Calculated properties

GGA-PBEsol run on silicon(IV) oxide (SiO₂) [C2] finished: volume of the unit cell (24 atoms) = 412.3 Å³
r2SCAN meta-GGA run on wurtzite lithium bromide finished: cell volume V = 101.3 Å³, number of formula units Z = 2, volume per atom = 25.33 Å³
r2SCAN meta-GGA run on Sn₂AlAg₅ [Pmm2] finished: volume of the conventional unit cell = 151.1 Å³, number of atoms in the cell = 8
rigid-ion Morse (force field) run on ZrSr₄Ba₂O₈ [I4/mmm] finished: volume of the conventional unit cell (Z = 2) = 568.1 Å³
r2SCAN+rVV10 run on Nb3SBr6Cl [P3m1] finished: unit-cell volume = 272.8 Å³, number of formula units Z = 1
HSE06 hybrid DFT run on stannite-type ZnAg₂GeS₄ finished: unit cell volume (Z = 2) = 348.2 Å³
r2SCAN0 run on ordered Na₀.₂₅Li₀.₇₅Cl [Pm-3m] finished: unit-cell volume = 145.2 Å³, number of atoms in the cell = 8
GGA-PBEsol run on Mn₂HgCdS₄ [P3m1] (remark: not the ground state) finished: volume of the unit cell = 184.4 Å³, number of formula units Z = 1
HSE03 run on Ti3Pt [Pm-3n] finished: unit cell volume (8 atoms) = 126.1 Å³, volume per atom = 15.76 Å³
r2SCAN+D3(BJ)-ATM run on Mg₂SO [Cmmm] finished: unit-cell volume = 274.2 Å³, number of atoms in the cell = 16
GGA-PBEsol run on Pb₂CaSrTeS₃ [Pm] finished: unit-cell volume = 219.7 Å³, number of formula units Z = 1
GGA-PBE run on VTiSi₄ [Amm2] finished: conventional cell volume = 164.6 Å³, number of atoms in the cell = 12, volume per atom = 13.72 Å³
GGA-PBEsol run on Y3PdCd2 [P-3m1] finished: unit cell volume = 140.6 Å³, number of atoms in the cell = 6, volume per atom = 23.44 Å³
r2SCAN-L run on Mo₄Si₂CN [P-3m1] finished: cell volume = 101.6 Å³, number of formula units Z = 1
r2SCAN meta-GGA run on Ga₂Pd₂Sr [P4/nmm] finished: cell volume (10 atoms) = 199.4 Å³
r2SCAN meta-GGA run on In₃AgPt₂Y₃ [P-62m] finished: conventional cell volume = 198.2 Å³, number of formula units Z = 1
r2SCAN meta-GGA run on Ga₂InAsSb₂ [Cm] finished: unit cell volume = 344.0 Å³, number of atoms in the cell = 12
optB86b-vdW run on ordered W₀.₅Mo₀.₅Te₁.₅Se₀.₅ [Pm] finished: unit cell volume = 290.4 Å³, number of atoms in the cell = 12
PET-OMAD-S (machine-learned potential) run on Sn₂TaTi₃ [P-3m1] finished: cell volume V = 106.2 Å³, number of formula units Z = 1
GGA-PBE run on V3Fe8Al [P3m1] finished: volume of the unit cell (12 atoms) = 143.0 Å³
LAK run on CuBaSeF [P4/nmm] finished: unit cell volume = 170.5 Å³, number of formula units Z = 2
GGA-PBEsol run on lead monoselenide (PbSe) [F-43m] finished: conventional cell volume (8 atoms) = 311.3 Å³
GGA-PBEsol run on niobium gallium carbide (Nb₂GaC) [R3m] finished: conventional cell volume (hexagonal axes) = 169.5 Å³, number of atoms in the cell = 12
r2SCAN+U run on MgCoTe₂O₆ [Pmc2₁] finished: cell volume V (20 atoms) = 295.4 Å³